Calculated properties

## LaRuIn5 [P4/mmm, tetragonal]
r²SCAN results
volume of the unit cell (7 atoms): 169.9 Å³